We ran DFT-PBEsol on AuNTi₃ (Pm3̄m, #221) and found that its cell volume (5 atoms) is 68.30 Å³.
We ran DFT-r2SCAN on zinc blende indium antimonide (F4̄3m, #216) and found that its cell volume V (Z = 4) is 279.1 Å³.